Computed values

formula  space group  theory  real permittivity ε′ at 633 nm  dielectric loss factor ε″ at 633 nm wavelength
LaHf5  P-62m, #189  r2SCAN  -1.0  27
Sc3ZrTi2N6  C2/m, #12  r2SCAN  -1.2  2.1
ScMg2Ag  Cmcm  r2SCAN  -12  14
Mg2ZnBi2  Ibam, #72  r2SCAN+rVV10  23  23
CuTe  P-3m1, #164  r2SCAN+rVV10  -5.6  4.5
La2Ni3PdGa2  P3m1  r2SCAN  -1.1  18
V4ZnC2S  P-6m2  r2SCAN  1.8  19
Zr3Zn3C  Fd-3m, #227  r2SCAN  0.93  19
MoFe5  F-43m  r2SCAN  -1.5  32
Ti2CrPd  P4/mmm  r2SCAN  1.1  21
Sr5Mg4In  P4/mmm, #123  r2SCAN  -4.4  13
FeCo  P4mm, #99  r2SCAN  -2.6  17